Computed values

We ran DFT-PBEsol on a (110) thin film of Rh<sub>8</sub>Ti (roughly 11 Å in thickness, a {100} face of the cubic parent, outermost rhodium substituted with ruthenium) and found that its calculated band gap is 0.00 eV. We ran DFT-HSE06 on orthorhombic AgCl<sub>4</sub>Cu<sub>2</sub>K (space group I222, #23) and found that its calculated band gap is 3.11 eV. When triclinic Cl<sub>4</sub>Cs<sub>2</sub>F<sub>2</sub>U (space group P-1, #2) is calculated with DFT-HSE06, the calculated band gap is 3.63 eV. When monoclinic CrKP<sub>2</sub>S<sub>7</sub> (space group C2, #5) is calculated with DFT-r2SCAN, the calculated band gap is 2.13 eV.